{"formula": "Fe1 Hf1 Ni1 Si2", "sg": "I-4m2", "xc": "PBEsol", "unit cell volume (10 atoms) [Å³]": 131.5, "volume per atom [Å³]": 13.15}
{"formula": "I4 Mg1 Pt1", "sg": "P21/c", "xc": "optB86b-vdW", "unit cell volume [Å³]": 394.9, "number of atoms in the cell": 12}
{"formula": "C32H16O6", "sg": "P21/c", "xc": "HSE06+D3(BJ)", "remark": "doubtful: the cell isn't fully relaxed", "unit cell volume [Å³]": 1102, "number of atoms in the cell": 108}
{"formula": "Ge1 La2 Si1 Zn6", "sg": "Amm2", "xc": "PET-OMat-S (machine-learned potential)", "unit cell volume [Å³]": 388.8, "number of atoms in the cell": 20}